Simulation summary

Pb₇S₅SeTe [R3m] by LDA -> unit-cell volume (hexagonal axes) 1086 Å³, number of formula units Z 3
Ge₅C₃ [I4̄2m] by optB88-vdW -> unit-cell volume 241.0 Å³, number of formula units Z 2
KPtSi [Pnma] by r2SCAN+rVV10 -> unit-cell volume (Z = 4) 331.7 Å³, volume per atom 27.64 Å³
WMoGe2Si2 [Amm2] by PET-OMat-S (machine-learned potential) -> unit-cell volume 173.8 Å³, number of formula units Z 2
Ga₂GeSe₂ [P3m1] by optB86b-vdW -> unit-cell volume 247.6 Å³, number of formula units Z 2
(NH₄)₂C₄O₆N₈·2H₂O [P1̄] by r2SCAN+rVV10 -> unit-cell volume 301.6 Å³, number of formula units Z 1
AgCuSb [P4/nmm] by HSE12 -> unit-cell volume 113.6 Å³, number of formula units Z 2
MnFe₃B₂ [Fmm2] by LDA -> unit-cell volume (24 atoms) 197.4 Å³, volume per atom 8.226 Å³
Pb₂SnTiO₆ [Pmm2] by GGA-PBE -> unit-cell volume (10 atoms) 138.4 Å³
La₃AuMo₆O₂₄ [P1] by r2SCANh -> unit-cell volume (Z = 1) 518.8 Å³, volume per atom 15.26 Å³
SiTe₂ (silicon ditelluride) [I4̄2d] by HSE06+D3 -> unit-cell volume 367.7 Å³, number of formula units Z 4
Ba₂SSe [R3̄m] by GGA-PBEsol -> unit-cell volume (hexagonal axes) 402.6 Å³, number of atoms in the cell 12
Fe₅Co [P6̄2m] by EAM (force field) -> unit-cell volume 69.83 Å³, number of atoms in the cell 6
Ti2WB2 [P4/mbm] by r2SCAN+D3(BJ)-ATM -> unit-cell volume (10 atoms) 114.0 Å³
TiO(IO₃)₂ [Cmc2₁] by r2SCAN+rVV10 -> unit-cell volume 589.2 Å³, number of atoms in the cell 40
FeCo₄AgGa₂ [P4/mmm] by MACE-MPA-0 (machine-learned potential) -> unit-cell volume (Z = 1) 100.6 Å³, volume per atom 12.57 Å³